HSE06 predicts that monoclinic FeV2S4 (C2/m) has an average electron effective mass of 1.40 m₀.
BEEF-vdW gives tetragonal Pd10AlGaAs2 (I4/mmm) a D(E) averaged from about 0.4 eV below to about 0.4 eV above EF of 0.226 states/eV per atom.